Computed values

[DD-r2SCANH] KMgSb (P4/nmm): calculated smallest direct gap = 2.298 eV
[r2SCAN+D3(BJ)] Ba3Sb2O8 (R-3m), on the lattice of Ba3As2O8: calculated smallest direct gap = 3.804 eV
[HSE06+D3(BJ)] C12H16CdN2O8 (C2/m): calculated smallest direct gap = 5.000 eV
[HSE06+D3] I2Br (C2), +3% uniaxial strain along [010] (remark: doubtful: it relaxed to a cell whose proportions differ from the given one's by over 8%): calculated smallest direct gap = 2.588 eV, energy relative to the unstrained cell = 0.075 meV/atom, uniaxial stress, positive in tension = 0.080 GPa